non-crystalline tungsten-nitrogen (70 at.% W and 30 at.% N) by r2SCAN (remark: a learned potential made the glass) → Kubo-Greenwood resistivity at room temperature 201 μΩ·cm